Calculated properties

compound & symmetry & functional & remark & result \\
\hline
CaY2 & I4/mmm & r²SCAN & - & unit cell volume (Z = 2) 217.4 Å³ \\
MnFe2Al3 & P4/mmm & r²SCAN & doubtful: it relaxed to a cell whose proportions differ from the given one's by over 8% & unit-cell volume (Z = 1) 78.60 Å³ \\
Ni2Si & Pnma & PET-OMAD-S (machine-learned potential) & - & unit cell volume 127.6 Å³; number of atoms in the cell 12 \\
Sr2AgIn3 & Cm & PBEsol & - & unit-cell volume 331.3 Å³; number of formula units Z 2 \\